Simulation summary

Pb2MnPaS5 (No. 36) by DFT (r2SCAN) => depth of the other spin channel's band edge below the valence band maximum 1.55 eV, E_CBM(opposite spin) − E_CBM 0.13 eV
NiMn2O4 (P1) by r²SCAN+U => depth of the other spin channel's band edge below the valence band maximum 0.98 eV, E_CBM(opposite spin) − E_CBM 1.17 eV
Ac2NpPuN6 (P21/c) by DFT (r2SCAN) => depth of the other spin channel's band edge below the valence band maximum 0.25 eV, E_CBM(opposite spin) − E_CBM 0.42 eV
Ba2UNpS6 (No. 14) by r²SCAN+rVV10 => depth of the other spin channel's band edge below the valence band maximum 1.51 eV, E_CBM(opposite spin) − E_CBM 0.73 eV